Simulation summary

LiInMo₂O₈ (C2/c) was studied in r²SCANh, where its computed minimum direct band gap equals 4.16 eV and its density equals 5.40 g/cm³. In experiments on LiInMo2O8 (phase not stated), the density is 4.21 g/cm³ (single crystal).
Ti3AlC (Pm-3m) was studied in PBE, where its density equals 4.16 g/cm³, its energy of cohesion equals 6.03 eV atom⁻¹ and its total DOS at the Fermi energy equals 0.57 per eV per atom.